DFT results

Formula  Symmetry  Theory  Remark  Result
Au₂ClBr  No. 38  PET-OMAD-S (machine-learned potential)  -  cell volume (8 atoms) 166.3 Å³
strontium dichloride  No. 58  GGA-PBEsol  doubtful: two programs disagree under PBEsol  volume of the conventional unit cell 195.1 Å³; number of formula units Z 2; volume per atom 32.52 Å³
CoNi3Ge2Si2  Pmm2  r2SCAN meta-GGA  -  unit cell volume 192.3 Å³; number of atoms in the cell 16
SbTeSe₄  No. 10  GGA-PBEsol  -  cell volume V (6 atoms) 156.5 Å³; volume per atom 26.09 Å³
Hf₂PI₂  No. 166  optB86b-vdW  -  cell volume (hexagonal axes) 388.9 Å³; number of formula units Z 3
orthorhombic tungsten monoboride  -  r2SCAN meta-GGA  -  volume of the conventional unit cell 82.76 Å³; number of atoms in the cell 8
PtHgIn  P3m1  GGA-PBEsol  -  cell volume V 194.4 Å³; number of atoms in the cell 9
Al₂Ga₂AsSb₃  No. 160  GGA-PBEsol  -  conventional cell volume (hexagonal axes) 653.7 Å³; number of atoms in the cell 24
niobium(IV) oxide  No. 141  r2SCAN meta-GGA  -  volume of the conventional unit cell 141.8 Å³; number of formula units Z 4
Zn₂Si₂PSbAs₂  No. 5  PET-MAD-S 1.6+D3(BJ) (machine-learned potential)  -  unit cell volume 348.7 Å³; number of formula units Z 2
BaMn2S2  I4/mmm  GGA-PBE  -  conventional cell volume (Z = 2) 186.7 Å³
antifluorite rubidium sulphide  No. 225  optB88-vdW  -  unit-cell volume (Z = 4) 460.1 Å³
CsTl7(TeO3)4  P1  r²SCAN+rVV10  -  unit cell volume (24 atoms) 496.1 Å³; volume per atom 20.67 Å³
M'-lutetium orthotantalate  -  DFT-LDA  -  conventional cell volume 136.1 Å³; number of atoms in the cell 12
cobalt(II) orthovanadate  No. 12  r²SCAN+U  -  unit cell volume 285.2 Å³; number of formula units Z 2
Cu2HgSiTe4  C2  DFT-LDA  -  volume of the unit cell 433.8 Å³; number of formula units Z 2; volume per atom 27.11 Å³